{"formula": "BaSr2CaSe3S", "sg": "Pm", "xc": "PET-OMat-S (machine-learned potential)", "speed of sound (shear waves, polycrystal) [km/s]": 2.522, "Debye temperature derived from elastic moduli [K]": 265.2}
{"formula": "Ba2Co(SeO3)2Cl2", "sg": "Pnnm", "xc": "DFT-HSE06", "size of the largest magnetic moment inside any cobalt atomic sphere [μ_B]": 2.63}